Computed values

Within r²SCAN, YZnAl (space group C2/m, No. 12) is found to have an atomic volume of 20.4 A^3/atom. a Pm-3m TiTc(111)/I4/mmm Ba₄Sb₂O(001) stack was studied in r2SCAN+rVV10, where its shortest nearest-neighbour distance across the interface equals 2.74 Å and its interface dipole equals 1.74 eV. RbCdAsF₆ (space group P312, No. 149) was studied in r²SCAN, where its ab-plane hole mass equals 7.5 mₑ. Within HSE06, TaVGa (space group Imma) (+0.5% biaxial strain in the (100) plane) is found to have a lowest optical-branch frequency at the BZ center (negative for an imaginary mode) of 110.1 cm^-1. Within r²SCAN, Mn₆Co₅Ga (space group Cmmm, No. 65) is found to have a formation enthalpy of -0.22 eV per atom. Within HSE06 + spin-orbit coupling, the Al₀.₃₁₂₅Ga₀.₆₈₇₅As₀.₅P₀.₃₁₂₅Sb₀.₁₈₇₅–GaAs heterointerface, coherently strained to (001)-oriented GaAs is found to have a CBM of GaAs relative to Al₀.₃₁₂₅Ga₀.₆₈₇₅As₀.₅P₀.₃₁₂₅Sb₀.₁₈₇₅ of -0.335 eV, a VBM of Al₀.₃₁₂₅Ga₀.₆₈₇₅As₀.₅P₀.₃₁₂₅Sb₀.₁₈₇₅ relative to GaAs of -0.005 eV, a calculated Eg(Al₀.₃₁₂₅Ga₀.₆₈₇₅As₀.₅P₀.₃₁₂₅Sb₀.₁₈₇₅) of 1.645 eV and a calculated Eg(GaAs) of 1.304 eV. Within r2SCAN+U and HSE06, BaMoSbO6 (space group P312) is found to have an ωLO,max of 694 cm^-1. KHg₂InSe₄ (space group I222, No. 23) was studied in PBEsol, where its polycrystalline shear wave velocity equals 1.236 km/s and its Debye characteristic temperature from elastic data equals 132.1 K. CsSbO₂ (space group C2/c, No. 15) was studied in PBEsol, where its atomic volume equals 23.3 A^3/atom. Within r²SCAN, MnGeOS (space group Pbca, No. 61) is found to have an energy above hull (E_hull) of 246 meV/atom, a cohesive energy of 4.22 eV per atom and a ρ_calc of 4.29 g/cm3. ReSi₂O₃(PO₄)₃ (space group P-1, No. 2) was studied in r²SCAN, where its calculated smallest same-k valence-to-conduction gap with SOC equals 2.56 eV. KCrHfS₄ (space group Pm, No. 6) was studied in r2SCAN shifted to the HSE06 gap, where its n(0) equals 2.46, its electronic dielectric constant equals 6.03, its n at 589 nm equals 2.76, its zero-frequency electronic birefringence Δn(0) equals 0.358, its birefringence Δn at 589 nm equals 0.626 and its direct absorption onset at α = 1 μm⁻¹ equals 2.41 eV. a P-42₁c Pd₄Se(100)/F-43m AlAs(110) stack was studied in r2SCAN+rVV10, where its shortest nearest-neighbour distance across the interface equals 2.37 Å and its interface dipole equals 0.05 eV. Mg₂Pd₅Au₂ (space group C2/m, No. 12) was studied in r²SCAN, where its number of electrons in occupied 4d states per Pd atom equals 9.5, its occupied Pd 4d band center relative to the Fermi level equals -2.43 eV, its number of electrons in occupied 5d states per Au atom equals 9.8 and its occupied Au 5d band center relative to the Fermi level equals -4.53 eV. The C_{N} defect in LiBeN (space group P2₁/c, No. 14) (under the most favorable growth conditions for the defect) was studied in r2SCAN with HSE06 band edges, where its defect formation energy with EF halfway between the VBM and CBM equals 1.88 eV. Within PET-OMAD-S (machine-learned potential), a BaRuZnP(100) slab (space group P4/nmm, No. 129) (5.9 Å thick layer) is found to have a specific surface energy of 0.94 J/m2. Within HSE06, ScSbSe₃ (space group I4/m, No. 87) is found to have a calculated smallest direct gap of 1.69 eV. Within GW (G0W0@r2SCAN), Ba₄Ti₃O₁₀ (space group I4/mmm, No. 139) is found to have a calculated smallest direct gap of 3.62 eV, a quasiparticle weight at the valence band maximum of 0.73, a renormalisation factor Z at the conduction-band minimum of 0.74, a calculated electronic band gap Eg with SOC included of 3.43 eV and a calculated smallest same-k valence-to-conduction gap with SOC of 3.57 eV. Al₀.₉In₀.₁O₁.₅ on a 4H-SiC substrate was studied in r²SCAN (remark: a learned potential made the glass), where its mass density of the insulator equals 3.33 g/cm3 and its ε_inf (insulator) equals 2.79. Within r2SCAN+rVV10, amorphous Ta57Hf23Nb20 oxide (remark: a learned potential made the glass) is found to have a volumetric mass density of 7.317 g/cm3, an elastic modulus (E) of 103.146 GPa, a mean coordination of the cations of 5.897, an average bond length of 2.005 Å and a formation energy of -3.126 eV per atom. Within HSE06, half-Heusler HfPtGe (space group F-43m, No. 216) is found to have a calculated bandgap of 1.50 eV. Au2GaSn8 (space group C2/m) was studied in r²SCAN, where its number of electrons in occupied 5d states per Au atom equals 9.6, its occupied Au 5d band center relative to the Fermi level equals -5.29 eV, its number of electrons in occupied 4s states per Ga atom equals 1.3, its occupied Ga 4s band center relative to the Fermi level equals -6.27 eV, its number of electrons in occupied 4p states per Ga atom equals 2.1 and its occupied Ga 4p band center relative to the Fermi level equals -4.41 eV. CrMnRu₄ (space group Amm2, No. 38) was studied in r²SCAN, where its first-neighbor distance r(Mn–Ru) equals 2.61 Å, its first-neighbor distance r(Cr–Ru) equals 2.62 Å and its shortest Ru–Ru bond length equals 2.62 Å. The Zrᵢ defect in strontium zirconate (space group Pnma, No. 62) was studied in r2SCAN with HSE06 band edges (remark: further charges may be stable), where its trap level Et − Ev (4+/2+) equals 4.18 eV, its trap depth Ec − Et (4+/2+) equals 1.13 eV, its trap level Et − Ev (2+/+) equals 4.47 eV, its trap depth Ec − Et (2+/+) equals 0.84 eV, its trap level Et − Ev (+/0) equals 5.24 eV and its trap depth Ec − Et (+/0) equals 0.08 eV. Within r2SCAN with HSE06 band edges, the Sb_{Ge} defect in LiNbO3-type zinc metagermanate is found to have a trap level Et − Ev (+/0) of 3.67 eV and a trap depth Ec − Et (+/0) of 0.01 eV. Pd₄Ni (space group I4/mmm, No. 139) was studied in r²SCAN, where its atomic volume equals 14.2 A^3/atom. CsCeMnO₃ (space group Cmcm, No. 63) was studied in r2SCAN+U, where its net magnetic moment μ equals 0.00 μ_B/atom. Within r²SCAN, Sc4IrAu3 (space group P4/mmm) is found to have an imaginary part of the interband dielectric function at 3 eV of 6.4 and an imaginary part of the interband dielectric function at 5 eV of 9.4. The Oᵢ defect in two-layer pseudowollastonite (calcium metasilicate) (under the most favorable growth conditions for the defect) was studied in r2SCAN with HSE06 band edges, where its defect formation energy at the valence band maximum (q = +2) equals 1.20 eV, its defect formation energy at the valence band maximum (q = +1) equals 1.57 eV, its defect formation energy at the valence band maximum (q = 0) equals 2.58 eV, its defect formation energy at the valence band maximum (q = -1) equals 5.59 eV and its defect formation energy at the valence band maximum (q = -2) equals 7.70 eV. Within PBEsol, BaAlGaB2O7 (space group R3) (+2.4% uniaxial strain along [11-20]) is found to have a lowest optical-branch frequency at the BZ center (negative for an imaginary mode) of 40.80 cm^-1, a direction-averaged optical dielectric constant of 2.643 and a static refractive index n(0) averaged over directions of 1.626. La₂MoO₅ (space group I4/m, No. 87) was studied in r2SCAN+U, where its energy above hull (E_hull) equals 97 meV/atom and its ρ_calc equals 6.18 g/cm3. Na₂HgIn₃ (space group Pmm2, No. 25) was studied in r²SCAN, where its average QTAIM atomic volume of Na equals 9.9 Å3, its average QTAIM atomic volume of Hg equals 33.8 Å3 and its average QTAIM atomic volume of In equals 33.0 Å3.